{"compound": "orthorhombic TaTiAlN4", "space_group": "Cmc2_1", "method": "r2SCAN meta-GGA", "cell volume (28 atoms) [Å³]": 269.4, "volume per atom [Å³]": 9.620}
{"compound": "rhombohedral ZrY6O12", "space_group": "R-3", "method": "r2SCAN meta-GGA", "cell volume (hexagonal axes) [Å³]": 786.0, "number of atoms in the cell": 57, "volume per atom [Å³]": 13.79}
{"compound": "orthorhombic Na2S3", "space_group": "Cmc2_1", "method": "r2SCAN meta-GGA", "cell volume [Å³]": 422.6, "number of formula units Z": 4}
{"compound": "CsCl-type CsI", "method": "r2SCAN meta-GGA", "cell volume [Å³]": 98.03, "number of atoms in the cell": 2}
{"compound": "NdIrGe2", "space_group": "Immm", "method": "r2SCAN meta-GGA", "cell volume (Z = 8) [Å³]": 634.9, "volume per atom [Å³]": 19.84}
{"compound": "orthorhombic In2SrGeO6", "space_group": "Cmmm", "method": "r2SCAN meta-GGA", "cell volume [Å³]": 272.0, "number of atoms in the cell": 20}
{"compound": "MnS2", "space_group": "R-3m", "method": "r²SCAN+rVV10", "cell volume (hexagonal axes) [Å³]": 180.8, "number of atoms in the cell": 9, "volume per atom [Å³]": 20.09}
{"compound": "hexagonal InAu5", "space_group": "P-62m", "method": "SevenNet-l3i5 (machine-learned potential)", "cell volume [Å³]": 113.0, "number of atoms in the cell": 6, "volume per atom [Å³]": 18.83}
{"compound": "TlCrP2S7", "space_group": "C2", "method": "r2SCAN meta-GGA", "cell volume [Å³]": 523.4, "number of formula units Z": 2}
{"compound": "SrMg2Pt", "space_group": "Cmcm", "method": "r2SCAN meta-GGA", "cell volume (Z = 4) [Å³]": 398.4}
{"compound": "monoclinic ordered Pd2In0.5Al0.5", "space_group": "P2_1/m", "method": "r²SCAN+rVV10", "cell volume [Å³]": 183.4, "number of atoms in the cell": 12}
{"compound": "orthorhombic In4NP3", "space_group": "Pmm2", "method": "r2SCAN meta-GGA", "cell volume [Å³]": 182.5, "number of atoms in the cell": 8}
{"compound": "cubic Ag3Eu", "space_group": "Fm-3m", "method": "DFT (PBEsol)", "cell volume (16 atoms) [Å³]": 333.7}
{"compound": "orthorhombic ZnCl2", "space_group": "Ibam", "method": "HSE06+D3", "cell volume [Å³]": 307.9, "number of formula units Z": 4}
{"compound": "hexagonal SnZnCe", "space_group": "P6_3/mmc", "method": "r2SCAN meta-GGA", "cell volume [Å³]": 306.2, "number of atoms in the cell": 12}
{"compound": "β-V2O5P", "space_group": "I4_1/amd", "method": "r²SCAN+U", "cell volume [Å³]": 361.0, "number of formula units Z": 4}